Compound & Symmetry & Theory & Remark & Result \\
\hline
Cr1 O6 Sr2 Ta1 & I4/m & DFT-HSE06 & not the ground state & magnetic moment per formula unit 3.0 μB \\
Ga2 In1 Se4 & Cc & r²SCAN+rVV10 & - & net moment per formula unit 0.00 μB \\
Mn1 Mo2 Ti8 & C2/m & DFT-r2SCAN & - & net magnetic moment 0.00 μB/formula unit \\
Al2 F6 Rb1 & R-3m & DFT-r2SCAN & - & total magnetic moment 0.00 μB per formula unit \\